Calculated properties

In2Ga2BAs5 (I-4m2) by PET-MAD-S 1.6+D3(BJ) (machine-learned potential) => formation energy -0.18 eV per atom